Computed values

Calculations on Li6NCl3 (I4/m) with the Bethe-Salpeter equation (on r2SCAN's bands) yield a Bethe-Salpeter binding energy Eb of the first singlet exciton of 0.674 eV, a splitting between the lowest singlet and the lowest bright exciton of 0.000 meV, a total oscillator strength density of the lowest-lying bright exciton of 0.58 per nm³ and an E(S1) − E(T1) of 125.7 meV.